* orthorhombic BaSr3Pd (space group No. 65): r2SCAN+rVV10 reflectance (450 nm) 46 %, reflectance (550 nm) 62 %, reflectance (633 nm) 63 %, reflectance (650 nm) 63 %
* BaAuSi (space group P213): DFT (r2SCAN) reflectance (450 nm) 41 %, reflectance (550 nm) 42 %, reflectance (633 nm) 42 %, reflectance (650 nm) 42 %
* LaAgGaAl2 (space group Imm2): DFT (r2SCAN) reflectance (450 nm) 57 %, reflectance (550 nm) 55 %, reflectance (633 nm) 54 %, reflectance (650 nm) 54 %
* orthorhombic Co3Ni (space group No. 25): DFT (r2SCAN) reflectance (450 nm) 68 %, reflectance (550 nm) 70 %, reflectance (633 nm) 67 %, reflectance (650 nm) 67 %
* V2RhPtH (space group P4/mmm): DFT (r2SCAN) reflectance (450 nm) 63 %, reflectance (550 nm) 63 %, reflectance (633 nm) 64 %, reflectance (650 nm) 63 %
* orthorhombic Sr3Pd2Au9 (space group No. 71): DFT (r2SCAN) reflectance (450 nm) 47 %, reflectance (550 nm) 46 %, reflectance (633 nm) 51 %, reflectance (650 nm) 52 %
* tetragonal VMnB4 (space group No. 119): DFT (r2SCAN) reflectance (450 nm) 50 %, reflectance (550 nm) 53 %, reflectance (633 nm) 55 %, reflectance (650 nm) 56 %
* tetragonal LaRuGeN (space group No. 129): DFT (r2SCAN) reflectance (450 nm) 34 %, reflectance (550 nm) 37 %, reflectance (633 nm) 35 %, reflectance (650 nm) 34 %